Computed values

Q: What does r²SCAN+D3(BJ) give for MoSi8TiW2 (#47)?
A: The ΔEf is -0.43 eV atom⁻¹.

Q: What does r²SCAN+D3(BJ) give for AlCl6Y (#5)?
A: The ΔEf is -2.24 eV atom⁻¹.

Task: estimate the r2SCAN result for wurtzite BSb.
Answer: ΔEf 0.31 eV atom⁻¹

Q: What does r2SCAN give for Li4Sc3US8 (R-3m)?
A: The ΔEf is -1.93 eV atom⁻¹.

Q: What does r²SCAN+rVV10 give for CaCdClIO2Pb (#8)?
A: The ΔEf is -1.84 eV atom⁻¹.

Q: What does r2SCAN give for O8P2RbTa (#12)?
A: The ΔEf is -2.68 eV atom⁻¹.

Task: estimate the LAK result for As4CdGa2Sn (#121) (remark: doubtful: it includes the strain energy of another functional's geometry).
Answer: ΔEf -0.31 eV atom⁻¹

Q: What does HSEsol give for AuGeY (#186)?
A: The ΔEf is -0.96 eV atom⁻¹.

Task: estimate the r2SCAN result for Cu11Er2Ga6 (#166).
Answer: ΔEf -0.28 eV atom⁻¹

Q: What does SevenNet-l3i5 (machine-learned potential) give for HfMg2Zn6 (#191)?
A: The ΔEf is -0.15 eV atom⁻¹.

Q: What does r2SCAN give for Pt3Ag5Ga (P-3m1)?
A: The ΔEf is -0.20 eV atom⁻¹.

Task: estimate the SOGGA result for Co3Ga2Ge2 (#166) (remark: doubtful: it includes the strain energy of another functional's geometry).
Answer: ΔEf -0.36 eV atom⁻¹

Q: What does PBEsol give for Y2PtO5 (C2/m)?
A: The ΔEf is -2.52 eV atom⁻¹.

Task: estimate the SOGGA result for Sb3Y2Zr (#139) (remark: doubtful: it includes the strain energy of another functional's geometry).
Answer: ΔEf -0.95 eV atom⁻¹

Task: estimate the PET-OMAD-S (machine-learned potential) result for SrNa2S2 (I4/mmm).
Answer: ΔEf -1.29 eV atom⁻¹

Q: What does r2SCAN give for AlGa3Ni4 (#123)?
A: The ΔEf is -0.44 eV atom⁻¹.

Q: What does SCAN give for BBe2F2KO3 (#155) (remark: doubtful: it includes the strain energy of another functional's geometry)?
A: The ΔEf is -3.10 eV atom⁻¹.

Q: What does r²SCAN+rVV10 give for Pd2NiSi4 (R-3m)?
A: The ΔEf is -0.30 eV atom⁻¹.

Q: What does r²SCAN+rVV10 give for NiTe5Zn3 (#1)?
A: The ΔEf is -0.39 eV atom⁻¹.

Q: What does HSE06 give for RuV2 (#164) (remark: doubtful: it includes the strain energy of another functional's geometry)?
A: The ΔEf is -0.35 eV atom⁻¹.

Task: estimate the HSE06 result for Ge4Se (#71).
Answer: ΔEf -0.07 eV atom⁻¹

Q: What does r2SCAN give for AgAu2Y5 (#140)?
A: The ΔEf is -0.55 eV atom⁻¹.

Task: estimate the rSCAN result for Ag3BaO6Pb2 (#12) (remark: doubtful: it includes the strain energy of another functional's geometry).
Answer: ΔEf -1.00 eV atom⁻¹

Q: What does r²SCAN+rVV10 give for Br8CaNa2Pu (#10)?
A: The ΔEf is -1.80 eV atom⁻¹.